Calculated properties

formula  symmetry  functional  result
NiAg₂Cs₃Cl₉  P3̄m1  r2SCAN+U+rVV10  occupation n_5p per Cs atom 6.0; centroid of the occupied Cs 5p PDOS (EF = 0) -6.42 eV; occupation n_4d per Ag atom 9.6; centroid of the occupied Ag 4d PDOS (EF = 0) -3.38 eV; occupation n_3d per Ni atom 8.3; centroid of the occupied Ni 3d PDOS (EF = 0) -3.76 eV
Tl3CaCu2F9  C2  r2SCAN+U  occupation n_2p per F atom 5.7; occupied F 2p band centre relative to the VBM -2.79 eV
UFe2Al10  Cmcm  r2SCAN  occupation n_3p per Al atom 2.1; centroid of the occupied Al 3p PDOS (EF = 0) -4.01 eV
CsMoO2(NO3)3  C2  r2SCAN  occupation n_5p per Cs atom 6.0; occupied Cs 5p band centre relative to the VBM -5.16 eV; occupation n_4d per Mo atom 3.5; occupied Mo 4d band centre relative to the VBM -3.77 eV; occupation n_2p per N atom 1.8; occupied N 2p band centre relative to the VBM -7.53 eV
Cu2Zn  Cmmm  r2SCAN  occupation n_3d per Cu atom 9.8; centroid of the occupied Cu 3d PDOS (EF = 0) -3.25 eV; occupation n_3d per Zn atom 10; centroid of the occupied Zn 3d PDOS (EF = 0) -7.76 eV
KVO₂(SO₄)·3H₂O  P2₁  r2SCAN  occupation n_3p per K atom 6.0; occupied K 3p band centre relative to the VBM -10.41 eV; occupation n_3d per V atom 2.9; occupied V 3d band centre relative to the VBM -2.65 eV; occupation n_1s per H atom 0.4; occupied H 1s band centre relative to the VBM -6.40 eV
Ga₂Au₄Ag  C2/m  r2SCAN  occupation n_4p per Ga atom 2.4; centroid of the occupied Ga 4p PDOS (EF = 0) -4.11 eV
Pt₂EuAs₂  P4/nmm  r2SCAN  occupation n_5d per Eu atom 1.8; occupation n_4f per Eu atom 6.8; centroid of the occupied Eu 4f PDOS (EF = 0) -0.42 eV; occupation n_5d per Pt atom 8.8; centroid of the occupied Pt 5d PDOS (EF = 0) -3.73 eV; occupation n_4s per As atom 1.6
PtZrSb  Pnma  r2SCAN  occupation n_5p per Sb atom 3.5; centroid of the occupied Sb 5p PDOS (EF = 0) -4.41 eV
C₁₄H₁₀F₂N₂  P2₁/c  r2SCAN+rVV10  occupation n_2p per F atom 5.2; occupied F 2p band centre relative to the VBM -6.54 eV
BaCmF5  C2/c  r2SCAN  occupation n_2p per F atom 5.6; occupied F 2p band centre relative to the VBM -3.32 eV
Mn₃La₂CaO₉  P3̄c1  r2SCAN+U  occupation n_2p per O atom 5.0; centroid of the occupied O 2p PDOS (EF = 0) -3.87 eV